crystal & space group & method & result \\
\hline
rhombohedral Ga$_{4}$Al$_{3}$NP$_{6}$ & R3m, No. 160 & HSE & unit cell volume (hexagonal axes) 796.7 Å³; number of atoms in the cell 42 \\
monoclinic Ga$_{2}$IrO$_{5}$ & P2$_{1}$/c, No. 14 & r²SCAN & unit-cell volume 638.7 Å³; number of formula units Z 8; volume per atom 9.980 Å³ \\
orthorhombic AgIO$_{3}$ & Pca2$_{1}$, No. 29 & SCAN & conventional cell volume 616.8 Å³; number of formula units Z 8; volume per atom 15.42 Å³ \\
Y2AlInN4 & Cmmm & GGA-PBEsol & unit cell volume 204.2 Å³; number of atoms in the cell 16; volume per atom 12.76 Å³ \\
Sn3Bi2 & Pn-3m & PET-OMAD-S (machine-learned potential) & volume of the conventional unit cell 370.9 Å³; number of formula units Z 2 \\
TaP & P-6m2 & GGA-PBEsol & unit cell volume 31.00 Å³; number of formula units Z 1; volume per atom 15.50 Å³ \\
CsTaF6 & R-3 & r²SCAN & unit cell volume (hexagonal axes, 24 atoms) 435.8 Å³; volume per atom 18.16 Å³ \\
trigonal Sn$_{3}$SeTe$_{2}$ & P-3m1, No. 164 & r²SCAN & unit cell volume (6 atoms) 183.2 Å³ \\
tetragonal Co$_{4}$AgPd & P4/mmm, No. 123 & r²SCAN & unit cell volume (Z = 1) 76.29 Å³; volume per atom 12.72 Å³ \\
orthorhombic Zr$_{2}$TiGeO$_{8}$ & Pmmm, No. 47 & GGA-PBE & volume of the conventional unit cell 140.2 Å³; number of formula units Z 1; volume per atom 11.68 Å³ \\
monoclinic UY2Cs3S6 & C2/m & r2SCAN+rVV10 & unit cell volume (24 atoms) 703.2 Å³; volume per atom 29.30 Å³ \\
TiCoNi2Sb4 & P4/mmm & r2SCAN+rVV10 & volume of the unit cell (8 atoms) 167.1 Å³ \\